Calculations on Ba<sub>2</sub>CaPt<sub>4</sub>Ga<sub>3</sub> intermetallic (P-4m2, tetragonal) with r2SCAN yield a width of hyperbolic range of 0.00 eV and a mean interband ε2 from 800 to 2500 nm of 32.